Computed values

* cesium telluride (011) surface in Pnma: DFT-r2SCAN surface IP 2.8 eV [measured: Cs2Te (Pnma): surface ionisation energy 3.5 eV (photoemission threshold)]
* Ti-Mn-Rh compound TiMnRh$_{2}$ in P4/mmm: DFT-r2SCAN (remark: metallic, and in good metals electrons carry most of the heat) B/G ratio 2.28, longitudinal speed of sound 5.83 km s⁻¹, transverse speed of sound 3.07 km s⁻¹, mean sound velocity v$_{m}$ 3.43 km s⁻¹, characteristic Debye temperature Θ 419 K, minimum lattice thermal conductivity 1.1 W/(m·K)